Simulation summary

According to r²SCAN with HSE06 band edges, the point defect Li(Zn) in CdZn4S5 [P3m1] (1b site (1/3, 2/3, 0.1), under the growth conditions most favorable for the defect) (remark: further charges may be stable) has a defect formation energy at the valence band maximum (q = +1) of 1.27 eV, a defect formation energy at the valence band maximum (q = 0) of 0.89 eV and a defect formation energy at the valence band maximum (q = -1) of 1.06 eV.